First-principles data

rutile VO2 (P4_2/mnm, No. 136) by vdW-DF2 => magnetic moment per formula unit 1.00 μB